With DFT-PBEsol, we obtain for Cr1 Ge1 O4 in P-421m, no. 113 (remark: another spin order may be lower) a net moment of 2.00 μB/formula unit.